First-principles data

| Formula | Space group | Case | Method | Result |
|---|---|---|---|---|
| Zr5S4 | I4/m | - | DFT (r2SCAN) | reflectance (450 nm) 42 %; reflectance (550 nm) 44 %; reflectance (633 nm) 49 %; reflectance (650 nm) 50 % |
| FePt2Au | R-3m | - | DFT (r2SCAN) | shear modulus 51.1 GPa; Young's modulus 141 GPa; Poisson ratio 0.38; density 17.5 g/cm³; hydrostatic bulk modulus 197 GPa; universal anisotropy index 1.2 |
| AgAu₂Ga₂Sr | P3̄m1, #164 | - | DFT (r2SCAN) | formation energy -0.5 eV/atom |
| HfO₄Zr | Pmn2₁, #31 | -1.5% [100] uniaxial strain | DFT (PBEsol) | lowest optical phonon at the zone centre (negative if imaginary) 94.44 cm⁻¹; mean electronic relative permittivity 6.035; long-wavelength refractive index (mean over directions) 2.457 |
| Co₂GdSi₂ | I4/mmm, #139 | - | DFT (r2SCAN) | quadrupole coupling size (Co) 39.6 MHz; highest NQR line (Co) 8.49 MHz; field gradient Vzz (Si) 2.36 ×10²¹ V/m²; field gradient's asymmetry (Si) 0.00 |
| Br₈PuZn₂ | C2/m, #12 | - | r²SCAN+rVV10 | volume 31 Å³/atom |
| Hf₄Ir₃Zn | I4/mmm, #139 | - | DFT (r2SCAN) | unscreened plasma energy of free electrons 3.81 eV; least unscreened plasma energy over polarisations 3.58 eV; lowest plasmon 15.42 eV; plasmonic quality −ε1/ε2 at 633 nm 0.12; sunlight absorbed by an opaque piece 46 %; daylight through a 10 nm film 33 % |
| HfSe | I4₁md, #109 | - | DFT (r2SCAN) | permittivity at 633 nm (ε1) 5.6; permittivity at 633 nm (ε2) 16 |
| HgZnTe2 | I-42d | temperature: 900, bands: hse06, carriers: holes, doping: 19 | AMSET without the carriers' screening of phonons (r²SCAN's bands fitted to HSE06's, with spin-orbit coupling) | mobility of holes at 900 K by AMSET 19 cm²/(V s); mobility of holes at 900 K by AMSET along the second-best axis 18 cm²/(V s); share of polar phonons in the pure crystal's scattering of holes at 900 K 92 %; rate at which polar phonons scatter holes in the pure crystal at 900 K 166.7 per ps; mobility with 10¹⁹ holes per cm³ at 900 K by AMSET 18 cm²/(V s); conductivity with 10¹⁹ holes per cm³ at 900 K by AMSET 28 S/cm |
| Ti3Si2 | P4/mbm | - | DFT (r2SCAN) | width of the hyperbolic range of photon energy 0.00 eV; chroma C* 3; lightness L* 75; redness a* 2; yellowness b* 1; least plasma energy over polarisations 2.97 eV |
| Cu₂Ge | P6̄2m, #189 | - | DFT (r2SCAN) | width of the hyperbolic range of photon energy 0.00 eV; chroma C* 8; lightness L* 88; redness a* -2; yellowness b* 8; least plasma energy over polarisations 5.63 eV |
| CsAu2Zn | R-3m | (10-17) surface | DFT (r2SCAN) | work function 2.3 eV |
| YbCd3O4 | Cmmm | - | DFT (r2SCAN) | permittivity at 633 nm (ε1) 2.4; permittivity at 633 nm (ε2) 0.69 |
| PdTeO4 | C2/c | - | hybrid DFT (HSE06) | computed band gap 2.4 eV |
| CrP | P6̄m2, #187 | - | DFT (r2SCAN) | states at the Fermi level per eV per atom of its element (Cr 3d) 0.83; states at the Fermi level per eV per atom of its element (P 3p) 0.078 |
| tetragonal BiOBr(001)/cubic Si(100) heterojunction, lattice match 2 | - | - | r²SCAN+rVV10 with HSE06 band edges | valence offset (film less substrate) -2.72 eV; conduction offset (film less substrate) -1.04 eV |
| Cl₄Cs₂I₂Ir | I4/mmm, #139 | - | r²SCAN+rVV10 | computed band gap with spin-orbit coupling 0.00 eV |
| ScZrFe2 | P4/mmm | - | DFT (r2SCAN) | mean interband ε2 from 800 to 2500 nm 24 |
| CaLi₂Mg₂Si₂ | R3̄m, #166 | - | DFT (r2SCAN) | field gradient Vzz (Li) 0.27 ×10²¹ V/m²; field gradient's asymmetry (Li) 0.00; quadrupole coupling size (Li) 0.258 MHz; highest NQR line (Li) 0.129 MHz; field gradient Vzz (Ca) -1.00 ×10²¹ V/m²; field gradient's asymmetry (Ca) 0.00 |
| Sc2Rh4InGa | P4/mmm | - | DFT (r2SCAN) | interband ε2 (3 eV) 12; interband ε2 (5 eV) 13 |
| chalcopyrite CuGaTe₂ | - | - | DFT (r2SCAN) | volume 27 Å³/atom |
| Ba2PtIn2 | C2/m | - | DFT (r2SCAN) | elastic constant (C44) 17.8 GPa; elastic constant (C55) 18.5 GPa; elastic constant (C66) 10.3 GPa; elastic constant (C15) -1.5 GPa; elastic constant (C25) 5.4 GPa; elastic constant (C35) -0.6 GPa |
| LaNiO6I | P312 | (11-20) surface, 10.4 Å film | DFT (PBEsol) | surface energy 0.8 J/m2 |
| Tl₆Zr | Fm3̄m, #225 | constrained to the ZrIn₆ lattice | DFT (r2SCAN) | bulk modulus 82 GPa |
| Sc3AsO6 | P21/c | - | r²SCAN+rVV10 | density 4.16 g/cm³; energy above competing phases 113 meV/atom; cohesive energy 6.43 eV/atom |
| C₉H₃BCl₄F₂N₂ | P1̄, #2 | - | r²SCAN+rVV10 | field gradient Vzz (B) 0.193 ×10²¹ V/m²; field gradient's asymmetry (B) 0.34; quadrupole coupling size (B) 0.189 MHz; highest NQR line (B) 0.096 MHz |
| BCo₂Ga | Cmcm, #63 | - | DFT (r2SCAN) | density 8.23 g/cm³; energy above competing phases 151 meV/atom; cohesive energy 4.71 eV/atom; states at Fermi level 0.43 per eV per atom |
| S₃Se₅Sn₃W | Pm, #6 | - | DFT-LDA | computed band gap 0.0 eV |
| La(NO3)3 | P21/c | - | r²SCAN+rVV10 | mean Bader basin volume (La) 17.7 Å³; mean Bader basin volume (N) 5.8 Å³; mean Bader basin volume (O) 15.3 Å³ |
| Au₂MgPd₅ | I4/mmm, #139 | - | DFT (r2SCAN) | unscreened plasma energy of free electrons 5.78 eV; least unscreened plasma energy over polarisations 5.26 eV; plasmonic quality −ε1/ε2 at 633 nm 0.67; sunlight absorbed by an opaque piece 33 %; daylight through a 10 nm film 31 %; width of hyperbolic range 0.00 eV |
| R-3m CuAlO2(01-12) on P-43n Ag3PO4(110) | - | - | r²SCAN+rVV10 with HSE06 band edges | valence offset (film less substrate) 0.59 eV; conduction offset (film less substrate) 2.32 eV |
| ZrPtGe2 | P4/nmm | on the lattice of ZrCoGe2 | DFT-LDA | computed band gap 0.0 eV |